r2SCAN meta-GGA gives Zr₈B₃ (zirconium boride) (I4/mmm) a unit cell volume of 436.0 Å³ and a number of formula units Z of 2.

LAK predicts that the Y-Au compound YAu₂ (I4/mmm) has a unit cell volume of 134.1 Å³ and a number of atoms in the cell of 6.